Computed values

formula, symmetry, method, result
tetragonal CuZr4, I4/mmm, MACE-MPA-0 (machine-learned potential), unit cell volume 209.6 Å³; number of atoms in the cell 10
tetragonal Al5In3Be4S16, P-4, DFT (r2SCAN), unit-cell volume (28 atoms) 575.1 Å³